DFT results

r²SCAN gives Nb2Ga2GeSi (Amm2) a unit-cell volume of 190.0 Å³ and a number of formula units Z of 2.
r²SCAN+SOC predicts that RbInSnBr6 (P312) has a cell volume of 352.9 Å³ and a number of atoms in the cell of 9.
r²SCAN predicts that MgMn3Fe3P4 (P-6m2) has a conventional cell volume of 134.4 Å³ and a number of atoms in the cell of 11.
revPBE gives Ni3B (Pnma) a volume of the unit cell of 154.1 Å³ and a number of atoms in the cell of 16.
PBE gives Sn2GeC (P-4m2) a unit cell volume (Z = 1) of 90.10 Å³ and a volume per atom of 22.53 Å³.
r²SCAN gives FeCoPdPt (I-4m2) a unit-cell volume (Z = 2) of 108.4 Å³ and a volume per atom of 13.55 Å³.
r²SCAN gives LiCu2N2 (I4/mmm) a volume of the conventional unit cell of 93.92 Å³ and a number of formula units Z of 2.
r²SCAN gives CuNbO3 (R-3) a cell volume V (hexagonal axes) of 341.1 Å³ and a number of atoms in the cell of 30.
r²SCAN gives cubic KCdF3 (Pm-3m) a conventional cell volume (5 atoms) of 84.09 Å³ and a volume per atom of 16.82 Å³.
r²SCAN predicts that 211 MAX phase Cr2AlC has a cell volume V (Z = 2) of 90.16 Å³.
PBE+D3 predicts that Ag3SbO3 (R3c) has a conventional cell volume (hexagonal axes) of 641.6 Å³ and a number of atoms in the cell of 42.
PBEsol predicts that Pd3Te (I-4) has a volume of the conventional unit cell (32 atoms) of 540.0 Å³.